Calculated properties

We ran DFT-r2SCAN on monoclinic SnBeAsP in Cc and found that its E_hull is 5 meV atom⁻¹, its cohesive energy is 3.60 eV atom⁻¹, its density is 4.61 g/cm^3 and its formation energy with SOC is -0.270 eV atom⁻¹.